{"formula": "amorphous B0.9Al0.1O1.29N0.14 on top of gallium nitride", "xc": "dielectric-dependent PBE0", "remark": "a learned potential made the glass", "calculated E_g,ins [eV]": 8.940}
{"formula": "amorphous B0.7Y0.3O1.5 on top of gallium nitride", "xc": "dielectric-dependent PBE0", "remark": "a learned potential made the glass", "calculated E_g,ins [eV]": 8.10}
{"formula": "amorphous hafnium titanate on top of InGaAs2", "xc": "dielectric-dependent PBE0", "remark": "a learned potential made the glass; this method failed its lab check", "calculated E_g,ins [eV]": 5.129}
{"formula": "amorphous Nb0.6Sc0.4O1.8N0.2 on top of indium arsenide", "xc": "dielectric-dependent PBE0", "remark": "a learned potential made the glass; this method failed its lab check", "calculated E_g,ins [eV]": 4.768}
{"formula": "amorphous Ga0.7Al0.3O1.5 on top of 4H-SiC", "xc": "dielectric-dependent PBE0", "remark": "a learned potential made the glass", "calculated E_g,ins [eV]": 5.378}
{"formula": "amorphous Ti0.8Sc0.2O1.9 on top of 4H-SiC", "xc": "dielectric-dependent PBE0", "remark": "a learned potential made the glass", "calculated E_g,ins [eV]": 4.771}
{"formula": "amorphous Lu0.8Sc0.2O1.5 on top of gallium nitride", "xc": "dielectric-dependent PBE0", "remark": "a learned potential made the glass", "calculated E_g,ins [eV]": 5.764}
{"formula": "amorphous Ta0.9Si0.1O2.45 on top of InGaAs2", "xc": "dielectric-dependent PBE0", "remark": "a learned potential made the glass; this method failed its lab check", "calculated E_g,ins [eV]": 5.788}
{"formula": "amorphous AlO0.33N0.78 on top of germanium", "xc": "dielectric-dependent PBE0", "remark": "a learned potential made the glass; this method failed its lab check", "calculated E_g,ins [eV]": 4.363}
{"formula": "amorphous Ta0.9Nb0.1O2.5 on top of gallium nitride", "xc": "dielectric-dependent PBE0", "remark": "a learned potential made the glass", "calculated E_g,ins [eV]": 5.45}
{"formula": "amorphous Mg2Y2O5 on top of 1L tungsten diselenide", "xc": "dielectric-dependent PBE0", "remark": "a learned potential made the glass; this method failed its lab check", "calculated E_g,ins [eV]": 5.669}
{"formula": "amorphous B0.8Mg0.2O1.4 on top of indium arsenide", "xc": "dielectric-dependent PBE0", "remark": "a learned potential made the glass; this method failed its lab check", "calculated E_g,ins [eV]": 8.943}
{"formula": "amorphous Ti0.6Nd0.4O1.8 on top of InGaP2", "xc": "dielectric-dependent PBE0", "remark": "a learned potential made the glass; this method failed its lab check; 4f levels left out", "calculated E_g,ins [eV]": 5.038}
{"formula": "amorphous Ta0.8Ba0.2O2.2 on top of SiGe3", "xc": "dielectric-dependent PBE0", "remark": "a learned potential made the glass; this method failed its lab check", "calculated E_g,ins [eV]": 5.702}